{"compound": "1T-zirconium disulphide", "space_group": "P-3m1, No. 164", "method": "OFR2", "ΔEf [eV/atom]": -1.70, "expt.": "formation enthalpy = -135.3 kcal/mol, or -1.956 eV/atom (298 K)"}
{"compound": "B4As3P", "space_group": "Cm, No. 8", "method": "MS-B86bl", "ΔEf [eV/atom]": -0.16}
{"compound": "Sr2PdHg", "space_group": "P21/m, No. 11", "method": "r²SCAN+rVV10", "ΔEf [eV/atom]": -0.58}
{"compound": "Fe9O10", "space_group": "P-1, No. 2", "method": "r²SCAN", "remark": "not the ground state", "ΔEf [eV/atom]": -1.37}